First-principles data

DFT-r2SCAN gives Sc2AuAs [#63] a principal EFG component Vzz at the As site of -1.98 ×10²¹ V/m², an electric field gradient asymmetry η at the arsenic nucleus of 0.18, an As NQCC (absolute value) of 14.9 MHz and an As NQR frequency ν_NQR (highest line) of 7.47 MHz.
DFT-r2SCAN predicts that InSn3 [#71] has a Sn 5p orbital occupancy per atom of 2.4 and a mean energy of the filled tin 5p states measured from the Fermi level of -3.09 eV.
DFT-r2SCAN predicts that Y5Ru4Ag [P4/mmm] has a shortest Y–Ru bond length of 2.88 Å and a shortest Y–Ag bond length of 3.16 Å.
DFT-r2SCAN gives Nb3In [P4/mmm] a real dielectric function ε1(633 nm) of -1.3 and an ε″(633 nm) of 31.
HSE12s gives Ag2ScF5 [Immm] (at 3 GPa) a computed direct band gap of 3.939 eV.
DFT-r2SCAN predicts that ScTi2Al [Cmcm] has a D(EF) of 0.76 per eV per atom.
DFT-r2SCAN predicts that TiRh5P [#123] has a shear modulus of elasticity of 117 GPa, a Young modulus of 304 GPa, a Poisson's ratio of 0.30, a crystal density of 10.1 g cm⁻³, a bulk modulus B of 248 GPa and a universal elastic anisotropy index of 0.28.
r2SCAN+U gives CaFeSnF6 [#102] a magnetic moment per atom of 0.4 μB per atom.
DFT-r2SCAN predicts that KTlGeTe5 [I4/mcm] has a shear modulus of elasticity of 10 GPa and a Young modulus of 26 GPa.
DFT-r2SCAN predicts that Sr2Au3Zn4Sn [P-4m2] has a ΔHf of -0.5 eV atom⁻¹.
DFT-r2SCAN gives FeCo3 [I4/mmm] a D(EF) of 0.61 per eV per atom.
DFT-r2SCAN gives Li4IrO5 [#87] a magnetic moment per atom of 0.0 μB per atom.
r2SCAN+rVV10 predicts that the SiC(110) (F-43m)/Ga2O3(100) (C2/m) interface has an ideal work of separation (W_sep) of 2.19 J/m2, a minimum distance across the interface d_min of 1.69 Å and an interfacial dipole energy of 1.58 eV.
DFT-r2SCAN gives Ca4RhPt [C2/c] a principal EFG component Vzz at the Rh site of -9.82 ×10²¹ V/m² and an electric field gradient asymmetry η at the rhodium nucleus of 0.44.
DFT-r2SCAN gives ScPtCu [#63] an average Bader charge of Sc of 1.64 e, an average Bader charge of Pt of -1.42 e and an average Bader charge of Cu of -0.22 e.
r2SCAN + SOC gives Bi(SH)S [#62] a spin-splitting energy ΔE (VB) of 0.00 meV, a linear spin-splitting coefficient for holes of 0.00 eV Å, an energy separation of the spin-split conduction bands of 0.00 meV and a conduction-band spin-splitting constant α of 0.00 eV Å.